Simulation summary

Compound	Symmetry	Functional	Result
Hg$_{4}$Mg$_{3}$S$_{5}$Se$_{2}$	R3m	PBEsol+D3	unit cell volume (hexagonal axes) 1023 Å³; number of formula units Z 3
Ba$_{2}$LiO$_{3}$	Immm	GAM	unit cell volume 219.1 Å³; number of formula units Z 2
Co$_{2}$Si$_{3}$V	P$\bar{4}$m2	AM05	unit cell volume 76.39 Å³; number of atoms in the cell 6
MgO$_{8}$Ti$_{4}$	F$\bar{4}$3m	PBEsol	unit cell volume 590.7 Å³; number of formula units Z 4; volume per atom 11.36 Å³
CdCu$_{2}$MgO$_{4}$	Pm	r²SCAN	unit cell volume 99.35 Å³; number of formula units Z 1
rock-salt LaTe	-	SevenNet-l3i5 (machine-learned potential)	unit cell volume 273.4 Å³; number of atoms in the cell 8; volume per atom 34.18 Å³
In$_{2}$S$_{4}$Te	C2/m	BEEF-vdW	unit cell volume 415.7 Å³; number of atoms in the cell 14
NbP	P$\bar{6}$m2	r²SCAN	unit cell volume (Z = 1) 31.96 Å³
CuKMn$_{3}$P$_{3}$	P4/nmm	r²SCAN	unit cell volume (Z = 2) 297.9 Å³
Ge$_{4}$LaO$_{12}$Sr$_{3}$	Im$\bar{3}$m	r²SCAN	unit cell volume (Z = 2) 459.6 Å³
fluorite-type Al$_{2}$Cu	-	PBEsol	unit cell volume (12 atoms) 187.3 Å³
Ge2C	P-3m1	PBEsol	unit cell volume (6 atoms) 91.33 Å³